First-principles data

crystal & space group & method & wavelength (dip in reflectance) [nm] & reflectance (dip in reflectance) [%] \\
\hline
V4Mo3Ir & P4/mmm & r²SCAN & 400 & 57 \\